Sn4S3SeTe4 (space group Cm)
functional: r2SCAN meta-GGA
density of electronic states g(E) within roughly 0.4 eV on either side of the Fermi level: 0.316 states/eV per atom

CGe3Si4 (space group P3m1, trigonal), Sn_C, 1 in every 4 substituted
functional: DFT (PBEsol)
density of electronic states g(E) within roughly 0.4 eV on either side of the Fermi level: 0.189 states/eV per atom

Au2LaSn (space group R-3m, rhombohedral), cell parameters taken from UAu2Sn
functional: DFT (PBEsol)
density of electronic states g(E) within roughly 0.4 eV on either side of the Fermi level: 0.376 states/eV per atom

Mn3Si (space group Fm-3m)
functional: DFT (PBEsol)
remark: doubtful
density of electronic states g(E) within roughly 0.4 eV on either side of the Fermi level: 0.957 states/eV per atom
degree of spin polarisation around E_F: 65.06 %
maximum site-projected spin moment: 2.200 μB
experimental value: ordered moment 2 μB (Heusler type, for Mn, Mn I site, approximate)

NiZn3 (space group I4/mmm)
functional: DFT (PBEsol)
density of electronic states g(E) within roughly 0.4 eV on either side of the Fermi level: 0.301 states/eV per atom

AgMgSr (space group Fmmm, orthorhombic)
functional: DFT-LDA
density of electronic states g(E) within roughly 0.4 eV on either side of the Fermi level: 0.593 states/eV per atom

Ag2F5Zn (space group Cc, monoclinic), Hg_Zn, 1 in every 4 substituted
functional: r2SCAN meta-GGA
remark: doubtful: the average over energy may be far from the value at the Fermi level itself, and can even change the other way
density of electronic states g(E) within roughly 0.4 eV on either side of the Fermi level: 0.455 states/eV per atom

Mo3VS6Se2 (space group P3m1), neutral S-on-Se antisite (site 1 of 2), 36-atom cell
functional: DFT-LDA
density of electronic states g(E) within roughly 0.4 eV on either side of the Fermi level: 0.203 states/eV per atom
degree of spin polarisation around E_F: -10.75 %
net spin magnetic moment per cell: 1.685 μB
maximum site-projected spin moment: 0.650 μB